Q: What does r2SCAN+rVV10 give for a bilayer of ThTe3?
A: The normal stiffness is 38.6 GPa/nm, the shear stiffness is 11.9 GPa/nm and the interlayer gap measured between outermost atom centers is 3.29 Å.

Q: What does r2SCAN+rVV10 give for a bilayer of NbTe2Br2?
A: The normal stiffness is 38.2 GPa/nm, the shear stiffness is 10.7 GPa/nm and the interlayer gap measured between outermost atom centers is 2.327 Å.